LuScCu2O2Se2 (space group P4mm) by hybrid DFT (HSE06) → energy at which optical absorption first reaches 10 per micrometre 2.909 eV, reflectance R at λ = 589 nm 24.65 %, index of refraction at 589 nm 2.972, Im(ñ) at 589 nm 0.000, index of refraction at 193 nm 3.045, Im(ñ) at 193 nm 1.539